{"formula": "IrSiTe3", "sg": "P-31m, #162", "xc": "r2SCAN+rVV10", "magnetic moment per formula unit [μB]": 0.00}
{"formula": "wurtzstannite Cu2HgGeS4", "xc": "r2SCAN meta-GGA", "magnetic moment per formula unit [μB]": 0.00}
{"formula": "CoNi12Ag3", "sg": "P4/mmm", "xc": "HSE06 hybrid DFT", "remark": "doubtful: the cell isn't fully relaxed; another spin order may be lower", "magnetic moment per formula unit [μB]": 11.74}
{"formula": "Th2SnO2", "sg": "I4/mmm", "xc": "DFT (PBE)", "magnetic moment per formula unit [μB]": 0.00}
{"formula": "Si4H", "sg": "Cmce, #64", "xc": "DFT (PBE)", "magnetic moment per formula unit [μB]": 0.00}
{"formula": "Fe2MnSi", "sg": "Fm-3m", "xc": "rev-vdW-DF2", "remark": "in its own antiferromagnetic order", "magnetic moment per formula unit [μB]": 0.00}
{"formula": "PaTcGe", "sg": "P4/nmm", "xc": "r2SCAN meta-GGA", "magnetic moment per formula unit [μB]": 0.00}
{"formula": "EuLaAu7", "sg": "R-3m, #166", "xc": "PBE+U", "remark": "another spin order may be lower", "magnetic moment per formula unit [μB]": 7.26}